First-principles data

| formula | symmetry | functional | result |
|---|---|---|---|
| ScInS3 | Cmc21 | HSE06+D3 | unit cell volume 446.8 Å³; number of formula units Z 4 |
| TaHfInC | P6̄m2, No. 187 | PET-MAD-S 1.6 (machine-learned potential) | unit cell volume 132.5 Å³; number of atoms in the cell 8 |
| MgNi2P | Pnma | MACE-MPA-0 (machine-learned potential) | unit cell volume 207.2 Å³; number of formula units Z 4 |
| MgZrTe₂ | P6₃/mmc, No. 194 | r²SCAN | unit cell volume (Z = 2) 202.6 Å³ |
| Ba₂TeH₂ | I4/mmm, No. 139 | PBE0 | unit cell volume 267.6 Å³; number of atoms in the cell 10; volume per atom 26.76 Å³ |
| ScAlO3 | R3c | PBEsol | unit cell volume (hexagonal axes, Z = 6) 292.8 Å³ |
| TiPtSi | F-43m | PET-OMat-S+D3(BJ) (machine-learned potential) | unit cell volume (12 atoms) 198.2 Å³ |
| PtSTe | P3m1, No. 156 | rev-vdW-DF2 | unit cell volume (Z = 2) 134.2 Å³ |
| Na2Si3TeO10 | P-1 | r²SCAN | unit cell volume 168.6 Å³; number of atoms in the cell 16 |
| TiPd | P4/nmm | PET-OMat-S (machine-learned potential) | unit cell volume (Z = 2) 64.02 Å³; volume per atom 16.00 Å³ |
| PtPd2Ni3Si3 | Amm2 | PBE | unit cell volume 230.8 Å³; number of atoms in the cell 18 |
| BaCe₂O₂Te₂ | I4/mmm, No. 139 | r²SCAN | unit cell volume 364.1 Å³; number of atoms in the cell 14 |
| GaSn₂Bi | I4̄2d, No. 122 | PBEsol | unit cell volume (16 atoms) 533.2 Å³ |
| NbWMoRe | F4̄3m, No. 216 | rev-vdW-DF2 | unit cell volume 254.6 Å³; number of atoms in the cell 16 |
| Rb₃AuI₂ | Immm, No. 71 | LDA | unit cell volume 509.4 Å³; number of formula units Z 2 |
| lithium iron nitride | Ia3̄, No. 206 | r²SCAN | unit cell volume 860.2 Å³; number of formula units Z 16 |
| ThSi2-type uranium disilicide | - | r²SCAN | unit cell volume 222.4 Å³; number of atoms in the cell 12 |
| VCr2Pt8 | Immm | MACE-MPA-0 (machine-learned potential) | unit cell volume 345.4 Å³; number of atoms in the cell 22 |
| bismuth(III) oxide | Pa3̄, No. 205 | HSE06 | unit cell volume (80 atoms) 1504 Å³; volume per atom 18.80 Å³ |
| MgHgSe₂ | I4̄2d, No. 122 | HSEsol | unit cell volume 432.6 Å³; number of atoms in the cell 16; volume per atom 27.04 Å³ |
| Na₄Fe₅O₁₀ | P1, No. 1 | r2SCAN+U | unit cell volume (19 atoms) 211.1 Å³ |
| RbSnS₂F | P2₁/m, No. 11 | r²SCAN | unit cell volume (Z = 2) 245.8 Å³; volume per atom 24.58 Å³ |
| Ti₂PdAg | Fm3̄m, No. 225 | PET-OMat-S (machine-learned potential) | unit cell volume 268.8 Å³; number of formula units Z 4; volume per atom 16.80 Å³ |
| Ca₂Ni₃F₁₂ | R3̄, No. 148 | PBE+U | unit cell volume (hexagonal axes) 694.1 Å³; number of formula units Z 3 |
| NiSnSb₂S₆ | C2/m, No. 12 | r2SCAN+rVV10 | unit cell volume (20 atoms) 414.6 Å³ |
| LiCoSb | F-43m | r²SCAN | unit cell volume (12 atoms) 218.9 Å³ |
| Ca2OPo | P4/nmm | r²SCAN | unit cell volume 191.9 Å³; number of formula units Z 2 |
| ZrTi₃N₄ | C2/m, No. 12 | PET-OMAD-S (machine-learned potential) | unit cell volume 159.2 Å³; number of formula units Z 2 |
| Hf₂TiSnS₈ | C2/m, No. 12 | MACE-MPA-0+D3(BJ) (machine-learned potential) | unit cell volume (24 atoms) 505.0 Å³ |
| CrTlF₆ | R3̄, No. 148 | PBEsol | unit cell volume (hexagonal axes, 24 atoms) 381.7 Å³; volume per atom 15.91 Å³ |
| LaIr₂In₂ | I4/mmm, No. 139 | HSE06 | unit cell volume (Z = 2) 221.0 Å³ |
| CsBe₂Al₂SbTe₄ | C222, No. 21 | HSE06+D3 | unit cell volume 1262 Å³; number of formula units Z 4 |